DFT results

Formula, Space group, System, Functional, Formation energy [eV per atom]
Al₃BP₄, "P4̄m2, tetragonal", -, PET-OMAD-S (machine-learned potential), -0.4
lead niobium fluoride PbNbF₆, "Fm3̄m, cubic", -, r2SCAN, -2.9
LaTi₁.₅Cr₀.₅Al₂₀, "Fd3̄m, cubic", random solid solution, r2SCAN, -0.2
PdCrO4, C2/c, -, r2SCAN, -1.3